We ran r²SCAN on Y₃ScO (Pm3̄m, No. 221) and found that its magnetic moment is 0.00 μB per atom. When LiCrUS₄ (Imma, No. 74) is calculated with r²SCAN, the magnetic moment is 0.71 μB per atom. When marcasite-type RuTe₂ is calculated with r²SCAN+rVV10, the magnetic moment is 0.00 μB per atom. We ran r²SCAN on Cd₂Sb₂O₇ (Fd3̄m, No. 227) and found that its magnetic moment is 0.00 μB per atom. When ZnScO2 (R3m) is calculated with r²SCAN, the magnetic moment is 0.00 μB per atom. We ran r²SCAN on BaSr6Ca8 (R-3) and found that its magnetic moment is 0.00 μB per atom. When Sc₅SbTe₄ (I4/m, No. 87) is calculated with r²SCAN, the magnetic moment is 0.00 μB per atom. We ran r²SCAN+rVV10 on LiGeSi₃As₄ (P2/m, No. 10) and found that its magnetic moment is 0.00 μB per atom. We ran r²SCAN+SOC on H4CuO2Cl2 (Pmna) (at 7.5 GPa) and found that its magnetic moment is 0.11 μB per atom. We ran r²SCAN+rVV10 on CaRuO₄ (I4₁/a, No. 88) (-0.5% biaxial strain in the (001) plane) and found that its magnetic moment is 0.00 μB per atom. We ran r²SCAN+U on CsMo₄O₄(P₃O₁₀)(P₂O₇)₂ (P1̄, No. 2) and found that its magnetic moment is 0.00 μB per atom. When MgCo2AsP (Fmm2) (Fmm2 order) is calculated with TM, the magnetic moment is 0.21 μB per atom.